crystal & symmetry & functional & calculated band gap E_g [eV] \\
\hline
GaAlF6 & Imma & DD-r2SCANH with spin-orbit coupling & 14.1 \\